ZnN₂ in P6/mmm, #191
functional: HSE
calculated VBM–CBM gap: 0.00 eV